Computed values

Compound; Space group; Functional; Mean atomic volume [Å³/atom]
Ra2MgCl6; Fm-3m, No. 225; HSE06 hybrid DFT; 27
GeSO4; Pnma, No. 62; r2SCAN+rVV10; 13
VRhPd2; P4/mmm, No. 123; r2SCAN meta-GGA; 14
K2ThCl6; I4/mmm, No. 139; r2SCAN+rVV10; 33